Simulation summary

PdGe64 in R-3m, No. 166, H interstitial by the study of a defect (r2SCAN, against HSE06's band edges) => mid-gap defect formation energy in the most favourable chemical-potential limit 1.74 eV
CuMgZnAlS4 in I-4, Ni on Cu's site by the study of a defect (r2SCAN, against HSE06's band edges) => mid-gap defect formation energy in the most favourable chemical-potential limit 0.44 eV
YAl3N4 in Cm, No. 8, substitutional vanadium impurity at the Y site by the study of a defect (r2SCAN, against HSE06's band edges) => mid-gap defect formation energy in the most favourable chemical-potential limit -1.50 eV
Bi4As2Se3 in P-3m1, No. 164, Cu interstitial by the study of a defect (r2SCAN+rVV10, against HSE06's band edges) => mid-gap defect formation energy in the most favourable chemical-potential limit 0.23 eV, ΔEf of the interstitial (EF at mid-gap, μ of the pure element) 0.23 eV